DFT results

the magnesium indium vanadium nitride Mg$_{2}$InVN$_{4}$ (#31) was studied in DFT-r2SCAN, where its Kurtz–Perry effective second-harmonic generation coefficient d$_{KP}$ equals 8.68 pm/V, its largest nonlinear optical coefficient d with fundamental and second harmonic polarised in the same direction equals 13.0 pm/V and its Miller's ratio equals 0.078 pm/V.
Within DFT-r2SCAN, the zirconium molybdenum oxide ZrMo$_{2}$O$_{8}$ (#31) is found to have a Kurtz–Perry effective second-harmonic generation coefficient d$_{KP}$ of 1.25 pm/V, a largest nonlinear optical coefficient d with fundamental and second harmonic polarised in the same direction of 2.64 pm/V and a Miller's ratio of 0.084 pm/V.
Sr$_{3}$La(CN$_{2}$)$_{2}$F$_{5}$ (#8) was studied in DFT-r2SCAN, where its Kurtz–Perry effective second-harmonic generation coefficient d$_{KP}$ equals 1.69 pm/V, its largest nonlinear optical coefficient d with fundamental and second harmonic polarised in the same direction equals 2.87 pm/V and its Miller's ratio equals 0.194 pm/V.
Within DFT-r2SCAN, the calcium zinc fluoride Ca$_{4}$Zn$_{3}$F$_{14}$ (#189) is found to have a Kurtz–Perry effective second-harmonic generation coefficient d$_{KP}$ of 0.13 pm/V, a largest nonlinear optical coefficient d with fundamental and second harmonic polarised in the same direction of 0.18 pm/V and a Miller's ratio of 0.049 pm/V.
Within DFT-r2SCAN, the gallium telluride GaTe (#160) is found to have a Kurtz–Perry effective second-harmonic generation coefficient d$_{KP}$ of 38.8 pm/V, a largest nonlinear optical coefficient d with fundamental and second harmonic polarised in the same direction of 55.5 pm/V and a Miller's ratio of 0.090 pm/V.
Within DFT-r2SCAN, the zinc scandium gallium oxide ZnScGaO$_{4}$ (#160) is found to have a Kurtz–Perry effective second-harmonic generation coefficient d$_{KP}$ of 0.92 pm/V, a largest nonlinear optical coefficient d with fundamental and second harmonic polarised in the same direction of 1.13 pm/V and a Miller's ratio of 0.033 pm/V.
Within DFT-r2SCAN, Sn$_{6}$SiO$_{8}$ (#186) is found to have a Kurtz–Perry effective second-harmonic generation coefficient d$_{KP}$ of 3.64 pm/V, a largest nonlinear optical coefficient d with fundamental and second harmonic polarised in the same direction of 7.60 pm/V and a Miller's ratio of 0.052 pm/V.
the strontium calcium titanium oxide SrCaTi$_{2}$O$_{6}$ (#26) was studied in DFT-r2SCAN, where its Kurtz–Perry effective second-harmonic generation coefficient d$_{KP}$ equals 9.79 pm/V, its largest nonlinear optical coefficient d with fundamental and second harmonic polarised in the same direction equals 14.9 pm/V and its Miller's ratio equals 0.112 pm/V.
Within DFT-r2SCAN, (H3O)LiSO4 (Pna21) is found to have a Kurtz–Perry effective second-harmonic generation coefficient d$_{KP}$ of 0.25 pm/V, a largest nonlinear optical coefficient d with fundamental and second harmonic polarised in the same direction of 0.37 pm/V and a Miller's ratio of 0.134 pm/V.
Within DFT-r2SCAN, the platinum tin oxide PtSnO$_{4}$ (#109) is found to have a Kurtz–Perry effective second-harmonic generation coefficient d$_{KP}$ of 37.1 pm/V, a largest nonlinear optical coefficient d with fundamental and second harmonic polarised in the same direction of 46.1 pm/V and a Miller's ratio of 0.224 pm/V.
the lanthanum scandium molybdenum oxide LaScMoO$_{6}$ (#149) was studied in DFT-r2SCAN, where its Kurtz–Perry effective second-harmonic generation coefficient d$_{KP}$ equals 1.93 pm/V, its largest nonlinear optical coefficient d with fundamental and second harmonic polarised in the same direction equals 2.79 pm/V and its Miller's ratio equals 0.036 pm/V.